crystal  space group  method  result
ordered Sr0.5Ca0.5O  #166  r²SCAN+rVV10  volume of the unit cell (hexagonal axes, 12 atoms) 183.4 Å³; volume per atom 15.28 Å³
CuAgBr2  #160  PET-OMAD-S (machine-learned potential)  volume of the unit cell (hexagonal axes, Z = 3) 298.6 Å³